Mn$_7$Ga in Im-3m
functional: r2SCAN
volumetric mass density: 6.38 g/cm^3
atomisation energy per atom: 3.24 eV atom⁻¹
density of states at the Fermi level: 0.55 per eV per atom

YRhTe in Pnma, no spin
functional: PBE
volumetric mass density: 8.19 g/cm^3
atomisation energy per atom: 5.11 eV atom⁻¹
density of states at the Fermi level: 0.15 per eV per atom

NbCoB$_2$ in Pnma, no spin
functional: r2SCAN
volumetric mass density: 7.59 g/cm^3
atomisation energy per atom: 6.49 eV atom⁻¹
density of states at the Fermi level: 0.36 per eV per atom

HgHfF$_6$ in R-3
functional: r2SCAN
volumetric mass density: 6.29 g/cm^3
energy relative to the most stable decomposition products: 44 meV atom⁻¹
atomisation energy per atom: 4.62 eV atom⁻¹

KSrBi in P4/nmm
functional: r2SCAN+rVV10
volumetric mass density: 4.13 g/cm^3
atomisation energy per atom: 2.63 eV atom⁻¹

MoClF2 in I41/amd
functional: r2SCAN+U
volumetric mass density: 2.98 g/cm^3

Na$_2$Sn(OH)$_6$ in R-3
functional: r2SCAN+rVV10
volumetric mass density: 3.19 g/cm^3
energy relative to the most stable decomposition products: 9 meV atom⁻¹
atomisation energy per atom: 3.91 eV atom⁻¹
experimental value: density 3.03 g/cm³ (given as specific gravity)

RbNa(NO$_3$)$_2$ in R3m
functional: r2SCAN
volumetric mass density: 2.58 g/cm^3
energy relative to the most stable decomposition products: 34 meV atom⁻¹

LuAuGe in F-43m, no spin
functional: r2SCAN
volumetric mass density: 11.28 g/cm^3
atomisation energy per atom: 4.66 eV atom⁻¹
density of states at the Fermi level: 0.01 per eV per atom

LaZrI6 in P2/m
functional: r2SCAN+rVV10
volumetric mass density: 4.84 g/cm^3
energy relative to the most stable decomposition products: 70 meV atom⁻¹
atomisation energy per atom: 3.74 eV atom⁻¹

YCrO3 in Pnma
functional: PBE
volumetric mass density: 5.66 g/cm^3
energy relative to the most stable decomposition products: -24 meV atom⁻¹
atomisation energy per atom: 6.34 eV atom⁻¹
experimental value: density 5.746 g/cm³ (perovskite, from unit-cell volume)

Li2Pd in P6/mmm
functional: PBE
volumetric mass density: 4.71 g/cm^3
energy relative to the most stable decomposition products: -29 meV atom⁻¹
atomisation energy per atom: 2.69 eV atom⁻¹
density of states at the Fermi level: 0.24 per eV per atom